Compound & Space group & Case & Functional & Result \\
\hline
PrRuSi₂ & No. 11 & - & DFT (r2SCAN) & vibrational contribution to the free energy at 50 K 42 meV atom⁻¹; vibrational contribution to the free energy at 100 K 39 meV atom⁻¹; vibrational contribution to the free energy at 200 K 25 meV atom⁻¹; vibrational contribution to the free energy at 298 K 2 meV atom⁻¹; vibrational contribution to the free energy at 600 K -112 meV atom⁻¹; vibrational contribution to the free energy at 1000 K -322 meV atom⁻¹ \\
TbNbO4 & C2/c & - & DFT (r2SCAN) & wavenumber of the most intense infrared band 587 1/cm; intensity of the strongest IR band 1553 km/mol; total infrared absorption intensity 6460 km/mol; maximum polar-mode LO frequency ω_LO 843 1/cm \\
P6/mmm TaB2(10-11) on I4/mcm CuAl2(110) & - & - & r2SCAN+rVV10 & separation work 2.47 J m-2; shortest distance across the interface 2.17 Å; contact potential difference (CPD) 0.05 eV \\
Mg3Rh4In & R-3m & - & DFT (r2SCAN) & mean Bader charge on magnesium atoms 1.59 e; mean Bader charge on rhodium atoms -1.32 e; mean Bader charge on indium atoms 0.52 e \\
Ba₃Si₅ & No. 189 & - & PET-OMAD-S (machine-learned potential) & second-order elastic constant C44 32.52 GPa; Poisson's ratio (Hill) 0.212; longitudinal acoustic velocity (polycrystalline average) 4.432 km/s; isotropic aggregate V_S 2.680 km/s; Debye temperature (elastic) 291.9 K \\
GdMn₂O₅ & No. 55 & at 600 K & r2SCAN+U & third- to second-order force ratio F_3/F_2 in percent at classical thermal displacements 19; percentage contribution of four-phonon processes to the scattering of heat-carrying phonons 5; percentage of κ_lat carried by phonon coherences 10 \\
Y3O3Se & R-3 & - & DFT (r2SCAN) & calculated smallest direct band-gap energy E_g,dir 1.13 eV \\
CoNiCuAl(110) surface & No. 216 & 6.0 Å film & PBEsol+DMFT & maximum dynamically screened moment of a d shell in the paramagnetic state 0.750 Bohr magnetons; max. d-shell μ_inst 1.499 Bohr magnetons; quasiparticle mass renormalization 2.082 \\